According to HSE06+BSE, AlN in Fmm2 has a BSE refractive index at 589 nm of 2.445. When AlN (wurtzite, P63mc) is measured, the refractive index is 2.1 (at 555 nm, 300 K).